DFT results

LaSc2S3 in P-3m1
functional: DFT (r2SCAN)
Bader volume averaged over La sites: 22.6 Å3
Bader volume averaged over Sc sites: 10.9 Å3
Bader volume averaged over S sites: 25.4 Å3

Bi1 Sn8 in I4/mmm
functional: DFT (r2SCAN)
Bader volume averaged over Sn sites: 27.4 Å3
Bader volume averaged over Bi sites: 30.0 Å3

Nb1 S1 Se3 Tl3 in R3m
functional: r2SCAN+rVV10
Bader volume averaged over Tl sites: 30.0 Å3
Bader volume averaged over Nb sites: 15.3 Å3
Bader volume averaged over Se sites: 34.0 Å3
Bader volume averaged over S sites: 30.7 Å3

Ca2 Rh4 Sb3 Y1 in P-4m2
functional: DFT (r2SCAN)
Bader volume averaged over Ca sites: 14.6 Å3
Bader volume averaged over Y sites: 15.4 Å3
Bader volume averaged over Rh sites: 24.0 Å3
Bader volume averaged over Sb sites: 25.4 Å3

Mg1 O5 Zr2 in Cmcm
functional: DFT (r2SCAN)
Bader volume averaged over Mg sites: 5.0 Å3
Bader volume averaged over Zr sites: 10.5 Å3
Bader volume averaged over O sites: 16.3 Å3

CaRuSi in P4/nmm
functional: DFT (r2SCAN)
Bader volume averaged over Ca sites: 15.2 Å3
Bader volume averaged over Ru sites: 20.6 Å3
Bader volume averaged over Si sites: 24.1 Å3

ordered Hf1.5Ti0.5CAs in P3m1
functional: DFT (r2SCAN)
Bader volume averaged over Hf sites: 12.4 Å3
Bader volume averaged over Ti sites: 9.4 Å3
Bader volume averaged over C sites: 14.9 Å3
Bader volume averaged over As sites: 22.6 Å3

beta-Hg(IO3)2
functional: r2SCAN+rVV10
Bader volume averaged over Hg sites: 18.2 Å3
Bader volume averaged over I sites: 15.9 Å3
Bader volume averaged over O sites: 14.9 Å3

SrAg3Mn4O12 in Im-3
functional: r2SCAN+U
Bader volume averaged over Ag sites: 13.1 Å3
Bader volume averaged over Sr sites: 14.0 Å3
Bader volume averaged over Mn sites: 7.3 Å3
Bader volume averaged over O sites: 10.8 Å3

Fe1 Se8 Zr4 in C2/m
functional: DFT (r2SCAN)
Bader volume averaged over Fe sites: 12.4 Å3
Bader volume averaged over Zr sites: 13.6 Å3
Bader volume averaged over Se sites: 29.8 Å3

Al3 Ir1 Sc2 in R-3m
functional: DFT (r2SCAN)
Bader volume averaged over Sc sites: 11.8 Å3
Bader volume averaged over Ir sites: 36.0 Å3
Bader volume averaged over Al sites: 14.2 Å3

Ag3 Ga8 In1 Se14 in Cm
functional: r2SCAN+rVV10
Bader volume averaged over Ag sites: 22.5 Å3
Bader volume averaged over In sites: 32.7 Å3
Bader volume averaged over Ga sites: 14.5 Å3
Bader volume averaged over Se sites: 31.0 Å3

Cr2 P1 Se6 in P-31m
functional: r2SCAN+rVV10
Bader volume averaged over Cr sites: 10.3 Å3
Bader volume averaged over P sites: 12.6 Å3
Bader volume averaged over Se sites: 25.8 Å3

EuAuIn4 in Cmcm
functional: DFT (r2SCAN)
Bader volume averaged over Eu sites: 22.0 Å3
Bader volume averaged over Au sites: 26.2 Å3
Bader volume averaged over In sites: 25.3 Å3

Ca3Ni2Al7 in R-3m
functional: DFT (r2SCAN)
Bader volume averaged over Ca sites: 14.2 Å3
Bader volume averaged over Ni sites: 25.7 Å3
Bader volume averaged over Al sites: 18.5 Å3

Sr2Hf3S8 in C2/m
functional: r2SCAN+rVV10
Bader volume averaged over Sr sites: 19.8 Å3
Bader volume averaged over Hf sites: 12.3 Å3
Bader volume averaged over S sites: 31.4 Å3

Cr2 Fe1 Ir1 O8 in Cmmm
functional: r2SCAN+U
Bader volume averaged over Fe sites: 7.4 Å3
Bader volume averaged over Cr sites: 7.0 Å3
Bader volume averaged over Ir sites: 10.8 Å3
Bader volume averaged over O sites: 11.0 Å3

Mg1 N6 Sc3 Zr2 in C2/m
functional: DFT (r2SCAN)
Bader volume averaged over Mg sites: 4.8 Å3
Bader volume averaged over Sc sites: 8.8 Å3
Bader volume averaged over Zr sites: 10.8 Å3
Bader volume averaged over N sites: 14.2 Å3

Ga5 Ir6 Zn1 in Immm
functional: DFT (r2SCAN)
Bader volume averaged over Ir sites: 17.9 Å3
Bader volume averaged over Zn sites: 9.5 Å3
Bader volume averaged over Ga sites: 9.6 Å3

La1 Rh5 Sb2 in Immm
functional: DFT (r2SCAN)
Bader volume averaged over La sites: 21.4 Å3
Bader volume averaged over Rh sites: 18.2 Å3
Bader volume averaged over Sb sites: 18.4 Å3

La6RuI10 in P-1
functional: r2SCAN+rVV10
Bader volume averaged over La sites: 24.8 Å3
Bader volume averaged over Ru sites: 37.1 Å3
Bader volume averaged over I sites: 51.3 Å3

I4 Rb2 Yb1 in I4/mmm
functional: r2SCAN+rVV10
Bader volume averaged over Rb sites: 32.9 Å3
Bader volume averaged over Yb sites: 17.1 Å3
Bader volume averaged over I sites: 57.1 Å3

Ca1 O12 Pd3 Rh4 in Im-3
functional: DFT (r2SCAN)
Bader volume averaged over Ca sites: 11.2 Å3
Bader volume averaged over Pd sites: 13.4 Å3
Bader volume averaged over Rh sites: 10.8 Å3
Bader volume averaged over O sites: 9.8 Å3

N1 O2 Sr1 Ta1 in Ama2
functional: DFT (r2SCAN)
Bader volume averaged over Sr sites: 15.9 Å3
Bader volume averaged over Ta sites: 9.3 Å3
Bader volume averaged over O sites: 13.0 Å3
Bader volume averaged over N sites: 14.3 Å3

Al1 Pd1 Ti2 in Cmmm
functional: DFT (r2SCAN)
Bader volume averaged over Ti sites: 11.8 Å3
Bader volume averaged over Pd sites: 22.4 Å3
Bader volume averaged over Al sites: 17.2 Å3

Li2 P1 Rb1 in Pmmn
functional: DFT (r2SCAN)
Bader volume averaged over Rb sites: 32.2 Å3
Bader volume averaged over Li sites: 4.0 Å3
Bader volume averaged over P sites: 53.2 Å3

Ba2 Se6 Y3 in C2/m
functional: r2SCAN+rVV10
Bader volume averaged over Ba sites: 28.1 Å3
Bader volume averaged over Y sites: 15.6 Å3
Bader volume averaged over Se sites: 38.3 Å3

Bi1 P1 S4 in Ibca
functional: r2SCAN+rVV10
Bader volume averaged over Bi sites: 21.9 Å3
Bader volume averaged over P sites: 10.3 Å3
Bader volume averaged over S sites: 27.7 Å3

Al3 Ni5 in Cmmm
functional: DFT (r2SCAN)
Bader volume averaged over Ni sites: 14.9 Å3
Bader volume averaged over Al sites: 5.4 Å3

Ga1 Ni6 V1 in P4/mmm
functional: DFT (r2SCAN)
Bader volume averaged over V sites: 8.9 Å3
Bader volume averaged over Ni sites: 11.2 Å3
Bader volume averaged over Ga sites: 11.1 Å3

BiNiSe in Pmn21
functional: DFT (r2SCAN)
Bader volume averaged over Bi sites: 25.4 Å3
Bader volume averaged over Ni sites: 13.0 Å3
Bader volume averaged over Se sites: 24.0 Å3

Ti6 V7 in R-3m
functional: DFT (r2SCAN)
Bader volume averaged over Ti sites: 13.6 Å3
Bader volume averaged over V sites: 16.5 Å3